MgCd2SeTe2 [C2], neutral Li_i defect, 24-atom supercell, referenced to the pure elements; DFT-LDA (remark: doubtful: it includes the strain energy of another functional's geometry); formation energy -0.7 eV
Ca2Pd4AgSb3 [P-4m2], neutral Pd_Sb defect (4-fold site), 30-atom supercell, referenced to the pure elements; r2SCAN meta-GGA; formation energy 1.5 eV
Cd3Ga2GeO8 [Cm], neutral Vac_Cd defect (site 2 of 3), 28-atom supercell, referenced to the pure elements; AM05 (remark: doubtful: it includes the strain energy of another functional's geometry); formation energy 3.9 eV
LaPtCu4 [F-43m], neutral Vac_Cu defect, 24-atom supercell, referenced to the pure elements; OFR2 (remark: doubtful: it includes the strain energy of another functional's geometry); formation energy 0.6 eV
MgScIr4Ga2 [P4/mmm], neutral Vac_Mg defect, 32-atom supercell, referenced to the pure elements; DFT (PBEsol); formation energy 2.8 eV
WMoO4 [P-6m2], neutral Vac_O defect (next to 3 Mo), biaxially strained by +2% in the (0001) plane, supercell of 24 atoms, pure-element chemical potentials; r2SCAN meta-GGA (remark: doubtful: it includes the strain energy of another functional's geometry); formation energy 4.6 eV
CsMn(SCN)3 [P2_1/c], neutral Vac_C defect, Wyckoff 4e, x = 0.04, y = 0.6, z = 0.08, carbon-rich growth conditions; r2SCAN meta-GGA; formation energy 1.4 eV
Li2IrO3 [P-1], neutral Vac_O defect, μ_O at the O-rich limit; r2SCAN meta-GGA; formation energy 3.0 eV
NbPt2Zn [P4/mmm], neutral Zn vacancy, Zn-rich; r2SCAN meta-GGA; formation energy 1.5 eV
ZnGa2SnN4 [Pmm2], neutral N_i defect, 32-atom supercell, referenced to the pure elements; r2SCAN+rVV10 (remark: doubtful: it includes the strain energy of another functional's geometry); formation energy 3.5 eV
In7AlP4As4 [Cmm2], neutral As vacancy (next to 4 In), 32-atom cell, from the pure elements; HSE06 hybrid DFT (remark: doubtful: it includes the strain energy of another functional's geometry); formation energy 3.0 eV
MgY3Ir2RhZn2 [Amm2], neutral Rh-on-Y antisite (site 1 of 2), 36-atom cell, from the pure elements; r2SCAN meta-GGA; formation energy 2.7 eV
ZrNb5N6 [R32], neutral N vacancy, 48-atom cell, from the pure elements; SevenNet-l3i5 (machine-learned potential); formation energy 2.0 eV